With SevenNet-0 (machine-learned potential), we obtain for trigonal Zn₃Se₂Te in P3m1 a volume of 25.5 Å³/atom. With r2SCAN+U, we obtain for triclinic Np₄NaO₁₂ in P-1 a volume of 16.3 Å³/atom.